Crystal  Space group  System  Method  Remark  Result
AgPt2Te3  P-3m1  -  r2SCAN  -  n(Te 5p) per atom summed over filled states 4.2; Te 5p-band center vs. EF (occupied states) -3.14 eV
Na3Cu2O4  P21/c  -  r2SCAN shifted to the HSE06 gap  -  refractive index extrapolated to infinite wavelength 1.99; ion-clamped dielectric constant 3.98; real refractive index (589 nm) 2.43; static electronic birefringence 0.616; birefringence Δn at 589 nm 1.302; energy at which direct absorption first reaches 1 per micrometre 1.99 eV
NaClO4  Pnma  -  r2SCAN  has imaginary modes; without LO-TO splitting  maximum zone-center phonon frequency (no LO-TO splitting) 1205 cm^-1
Sr2InGa  P21/m  -  r2SCAN  -  net magnetic moment μ 0.0 μB per atom
CaIrGaSn  Cmc2_1  -  r2SCAN  -  Ca 3d partial density of states at the Fermi level per eV per Ca atom 0.29; Ir 5d partial density of states at the Fermi level per eV per Ir atom 0.43; Ga 4s partial density of states at the Fermi level per eV per Ga atom 0.053; Ga 4p partial density of states at the Fermi level per eV per Ga atom 0.36; Sn 5s partial density of states at the Fermi level per eV per Sn atom 0.034; Sn 5p partial density of states at the Fermi level per eV per Sn atom 0.34
MgPt2Si2  C2/m  -  r2SCAN  -  average net Bader charge per Mg atom 1.64 e; average net Bader charge per Pt atom -1.57 e; average net Bader charge per Si atom 0.75 e
κ-Zr9Mo4S  -  -  r2SCAN  -  calculated band gap 0.0 eV
TbAuSn  P6_3mc  electron carriers  r2SCAN+SOC  The undoped crystal's own electrons and holes change the coefficient by 10 μV/K or more up to 10²¹ per cm³ at 300 K, up to 10²¹ at 600 K and up to 10²¹ at 900 K, and the second set's often at heavier doping and lower temperature too. Those values hang on the overlap, and on giving electrons and holes the same relaxation time. r2SCAN can close a real gap. In the DFT code and without spin-orbit coupling, HSE06 gives these bands no gap  S at carrier concentration 1e+18 cm⁻³ and T = 600 K -21 uV/K; S at carrier concentration 1e+19 cm⁻³ and T = 600 K -22 uV/K; S at carrier concentration 1e+20 cm⁻³ and T = 600 K -28 uV/K; S at carrier concentration 1e+21 cm⁻³ and T = 600 K -49 uV/K
Ba2Rh  P-3m1  in the unit cell of Ba2Au  HSE06  without LO-TO splitting  maximum zone-center phonon frequency (no LO-TO splitting) 92 cm^-1
Cs5AgO2Se  P4/mmm  -  r2SCAN+rVV10  -  E above hull 19 meV per atom; cohesive energy (E_coh) 2.87 eV/atom; theoretical density 4.46 g/cm³
SrMg2Bi2  P-3m1  electron carriers  HSE06+SOC  -  S at carrier concentration 1e+18 cm⁻³ and T = 600 K -465 uV/K; S at carrier concentration 1e+19 cm⁻³ and T = 600 K -318 uV/K; S at carrier concentration 1e+20 cm⁻³ and T = 600 K -197 uV/K; S at carrier concentration 1e+21 cm⁻³ and T = 600 K -71 uV/K
SrCu2Bi2  P21/m  -  r2SCAN+rVV10  -  Sr 4d partial density of states at the Fermi level per eV per Sr atom 0.20; Cu 3d partial density of states at the Fermi level per eV per Cu atom 0.11; Bi 6s partial density of states at the Fermi level per eV per Bi atom 0.027; Bi 6p partial density of states at the Fermi level per eV per Bi atom 0.46